DFT results

- monoclinic CuAlTeSe [Cc]: HSEsol computed lowest direct bandgap 2.21 eV, mass per unit volume 5.16 g/cm³, energy above the convex hull of competing phases 15 meV atom⁻¹
- rhombohedral Sr2AuP [R-3m]: DFT-r2SCAN (remark: doubtful) hole effective mass (harmonic mean over directions) 0.722 m0
- orthorhombic BaLaAu3 [Cmcm], (1 0 1) surface plane: DFT-r2SCAN γ_surf 0.68 J/m2
- tetragonal PtNi2Co3 [P4/mmm]: PET-OMat-S (machine-learned potential) lowest Γ-point phonon frequency excluding acoustic modes (imaginary reported as negative) 87.86 cm⁻¹
- monoclinic KGd(SO4)2·H2O [P2_1/c]: DFT-r2SCAN average phonon frequency of the K atoms 106 cm⁻¹, average phonon frequency of the Gd atoms 132 cm⁻¹, average phonon frequency of the H atoms 1676 cm⁻¹, average phonon frequency of the S atoms 687 cm⁻¹, average phonon frequency of the O atoms 489 cm⁻¹
- SiW2AlC2 [P63/mmc]: DFT (LDA) D(E) averaged from about 0.4 eV below to about 0.4 eV above EF 0.411 states/eV per atom
- Sn3Si3N8 [Pm]: MS2 (remark: doubtful) hole effective mass (harmonic mean over directions) 2.099 m0
- LiMgAl3Si9O24 [R3]: DFT-r2SCAN electron self-trapping energy 1.16 eV, self-trapped electron level depth 2.93 eV, depth of the self-trapped electron level on Mg 2.93 eV